First-principles data

When P1 S2 Sc4 Se1 (space group Imma, #74) is calculated with DFT (PBEsol), the unit cell volume is 578.7 Å³ and the number of formula units Z is 4. We ran DFT (r2SCAN) on Ag5 Mg4 Sc1 (space group P4/mmm, #123) and found that its unit cell volume (Z = 1) is 184.4 Å³. We ran r2SCAN+D3(BJ) on Cd5ZnO6 (space group P-4m2) and found that its unit cell volume (12 atoms) is 225.5 Å³. We ran DFT (PBEsol) on Pb2 Se3 Te1 Zn2 (space group Cm, #8) and found that its unit cell volume is 447.5 Å³ and its number of atoms in the cell is 16. When As2 B5 P2 Sb1 (space group R3m, #160) is calculated with GFN1-xTB (tight binding), the unit cell volume (hexagonal axes) is 398.8 Å³ and the number of formula units Z is 3. We ran DFT (r2SCAN) on Ni6SnSb (space group P-6m2) and found that its unit cell volume (Z = 1) is 100.3 Å³. We ran BLYP on ZnF2 (space group Fm-3m) and found that its unit cell volume is 135.8 Å³, its number of formula units Z is 4 and its volume per atom is 11.32 Å³. When Co1 Li4 O6 Te1 (space group C2, #5) is calculated with PBE+U, the unit cell volume is 230.9 Å³ and the number of atoms in the cell is 24. When K1 Mg5 Pt2 (space group Immm, #71) is calculated with r2SCAN+rVV10, the unit cell volume is 378.2 Å³, the number of formula units Z is 2 and the volume per atom is 23.64 Å³. We ran DFT (LDA) on Bi2 I2 P2 Sn1 (space group R3m, #160) and found that its unit cell volume (hexagonal axes, Z = 3) is 590.8 Å³. We ran WC on cubic boron arsenide (space group F-43m, #216) and found that its unit cell volume (8 atoms) is 109.4 Å³. We ran GFN1-xTB (tight binding) on C5 Ge1 Si4 (space group P3m1, #156) and found that its unit cell volume is 114.8 Å³ and its number of atoms in the cell is 10. When LiReO4 (space group C2/m) is calculated with DFT (r2SCAN), the unit cell volume (48 atoms) is 655.2 Å³. When Be1 Cu2 Sn1 Te4 (space group I-4, #82) is calculated with r2SCAN+rVV10, the unit cell volume is 426.4 Å³, the number of formula units Z is 2 and the volume per atom is 26.65 Å³. We ran PBE+D3(BJ) on β-indium monoselenide and found that its unit cell volume is 236.7 Å³ and its number of formula units Z is 4. We ran r2SCAN+D3(BJ) on S1 Sn1 Te1 (space group P3m1, #156) and found that its unit cell volume is 164.3 Å³ and its number of formula units Z is 2. When Sn3 Sr1 (space group R-3m, #166) is calculated with DFT (r2SCAN), the unit cell volume (hexagonal axes) is 1426 Å³ and the number of formula units Z is 12. When rock-salt scandium monosulfide (space group Fm-3m, #225) is calculated with r2SCAN-L, the unit cell volume is 140.7 Å³ and the number of atoms in the cell is 8. When Ga1 In1 Se2 (space group P-6m2, #187) is calculated with DFT (LDA), the unit cell volume is 208.3 Å³ and the number of formula units Z is 2. When boron monosulfide (BS) (space group P-3m1, #164) is calculated with DFT (LDA), the unit cell volume is 54.41 Å³ and the number of atoms in the cell is 4. When Au3 Ca2 In2 Pd1 (space group P3m1, #156) is calculated with r2SCAN+SOC, the unit cell volume (8 atoms) is 173.1 Å³ and the volume per atom is 21.63 Å³. We ran DFT (LDA) on wurtzite zinc selenide and found that its unit cell volume is 86.69 Å³ and its number of atoms in the cell is 4. We ran r2SCAN+rVV10 on chalcopyrite CuGaTe2 (space group I-42d) and found that its unit cell volume is 431.4 Å³ and its number of atoms in the cell is 16. We ran DFT (PBEsol) on As3 In4 N1 (space group Pmm2, #25) and found that its unit cell volume is 195.2 Å³ and its number of atoms in the cell is 8. We ran DFT (PBEsol) on C5 Ge5 Si1 Sn1 (space group Pm, #6) and found that its unit cell volume (12 atoms) is 167.5 Å³ and its volume per atom is 13.96 Å³. When Si4 Ti1 V1 (space group Amm2, #38) is calculated with DFT (r2SCAN), the unit cell volume (Z = 2) is 161.6 Å³. We ran DFT (r2SCAN) on Fe3 Nb1 Ni12 (space group P4/mmm, #123) and found that its unit cell volume (16 atoms) is 178.7 Å³. We ran PBEsol+SOC on Po1 S1 Sr2 (space group P4/mmm, #123) and found that its unit cell volume is 132.4 Å³, its number of formula units Z is 1 and its volume per atom is 33.10 Å³. When Ga4BP5 (space group R3m) is calculated with DFT (r2SCAN), the unit cell volume (hexagonal axes) is 556.4 Å³ and the number of atoms in the cell is 30. We ran HISS on As4 Ca2 In2 Sr1 (space group C2/m, #12) and found that its unit cell volume is 523.2 Å³ and its number of atoms in the cell is 18. We ran DFT (PBEsol) on Mo1 Si6 Ta1 Ti1 (space group P2, #3) and found that its unit cell volume (9 atoms) is 124.1 Å³ and its volume per atom is 13.79 Å³. We ran DFT (PBEsol) on S2 Se3 Te1 Zn6 (space group Cm, #8) and found that its unit cell volume is 531.2 Å³ and its number of formula units Z is 2.